CrMg5Si6O18 [Ima2, orthorhombic], far configuration; PBEsol+DMFT; max. long-lived d moment (PM state) 3.880 Bohr magnetons; max. d-shell μ_inst 3.924 Bohr magnetons
V2FeSi2 [P4/mbm, tetragonal]; PBEsol+DMFT; max. long-lived d moment (PM state) 1.267 Bohr magnetons; max. d-shell μ_inst 2.016 Bohr magnetons
Ni2MoZrSi4 [P4mm, tetragonal]; PBEsol+DMFT; max. long-lived d moment (PM state) 0.104 Bohr magnetons; max. d-shell μ_inst 1.712 Bohr magnetons; quasiparticle mass enhancement factor m*/m_b 1.173
SnMnCa [P4/nmm, tetragonal]; PBEsol+DMFT; max. long-lived d moment (PM state) 4.645 Bohr magnetons; max. d-shell μ_inst 4.688 Bohr magnetons
MnBaP [P4/nmm, tetragonal], (100) slab, 9.4 Å thin film; PBEsol+DMFT; max. long-lived d moment (PM state) 2.575 Bohr magnetons; max. d-shell μ_inst 2.932 Bohr magnetons
RhCuAl3 [I4mm]; PBEsol+DMFT; max. long-lived d moment (PM state) 0.035 Bohr magnetons; max. d-shell μ_inst 1.078 Bohr magnetons; quasiparticle mass enhancement factor m*/m_b 1.029
NiPtRh2 [P4/mmm, tetragonal], lithium incorporated on the nickel sublattice, 1 of 8 replaced; PBEsol+DMFT; max. long-lived d moment (PM state) 0.398 Bohr magnetons; max. d-shell μ_inst 1.284 Bohr magnetons
Al3Rh4Mg [I41/amd, tetragonal]; PBEsol+DMFT; max. long-lived d moment (PM state) 0.037 Bohr magnetons; max. d-shell μ_inst 1.090 Bohr magnetons; quasiparticle mass enhancement factor m*/m_b 1.072
SnSiNi6Ge4 [P6/mmm, hexagonal]; PBEsol+DMFT; max. long-lived d moment (PM state) 0.046 Bohr magnetons; max. d-shell μ_inst 0.984 Bohr magnetons; quasiparticle mass enhancement factor m*/m_b 1.153
Nb2MoGa2 [P4/mbm], (100) surface, 10.1 Å film; PBEsol+DMFT; max. long-lived d moment (PM state) 0.142 Bohr magnetons; max. d-shell μ_inst 1.795 Bohr magnetons; quasiparticle mass enhancement factor m*/m_b 1.114
V2TeSe6 [P-31m]; PBEsol+DMFT; max. long-lived d moment (PM state) 1.465 Bohr magnetons; max. d-shell μ_inst 2.167 Bohr magnetons; quasiparticle mass enhancement factor m*/m_b 2.567
Hf2VN3 [P-3m1]; PBEsol+DMFT; max. long-lived d moment (PM state) 1.722 Bohr magnetons; max. d-shell μ_inst 2.306 Bohr magnetons